Computed values

strained cells' levels (r²SCAN, without spin-orbit coupling) gives Cd1 Hg2 S4 Zn1 (#121) a conduction-band deformation potential of 4.7 eV.